Computed values

crystal	space group	case	functional	remark	result
tetragonal Ag2BeSiSe4	I-4	nickel atom occupying a beryllium lattice site	r2SCAN with HSE06 band edges	-	emission FWHM at 300 K for hole capture in charge state -1 0.23 eV
trigonal CaMg2Bi2	P-3m1	iron atom occupying a magnesium lattice site	r2SCAN+rVV10 with HSE06 band edges	-	emission FWHM at 300 K for hole capture in charge state -1 0.24 eV
monoclinic La2O2(SO4) (lanthanum oxysulfate)	C2/c	nitrogen atom occupying an oxygen lattice site, at (0.09, 0.37, 0.79), Wyckoff 8f	r2SCAN with HSE06 band edges	-	emission linewidth at 300 K for electron capture by the 0 charge state 0.78 eV
α-quartz silica	-	lead atom occupying a silicon lattice site	r2SCAN with HSE06 band edges	-	emission FWHM at 300 K for hole capture in charge state -1 0.78 eV
magnesium aluminate spinel	-	lithium atom occupying a magnesium lattice site	r2SCAN with HSE06 band edges	further charges may be stable	emission linewidth at 300 K for electron capture by the 0 charge state 0.84 eV
monoclinic BaTi5O11 (barium pentatitanate)	P21/c	native titanium interstitial	r2SCAN with HSE06 band edges	further charges may be stable	emission FWHM at 300 K for hole capture in charge state +3 0.62 eV
ilmenite-type zinc metatitanate	-	titanium-on-zinc antisite defect	r2SCAN with HSE06 band edges	further charges may be stable	emission FWHM at 300 K for hole capture in charge state +1 0.54 eV
orthorhombic YBO2Se	Cmc21	selenium vacancy	r2SCAN with HSE06 band edges	further charges may be stable	emission linewidth at 300 K for electron capture by the +2 charge state 0.45 eV